Computed values

Within r²SCAN+rVV10, Na₂Sr₃US₆ (space group C2/m) is found to have an electron effective mass for density of states calculations of 9.2 m_e, a NC (300 K) of 7e+20 per cm³, a splitting between the lowest CB and the next like-spin CB of 0.02 eV, a hole effective mass mh* of 16 m_e, a mh* (DOS) of 9.6 m_e and an effective valence band density of states (300 K) of 7.5e+20 per cm³.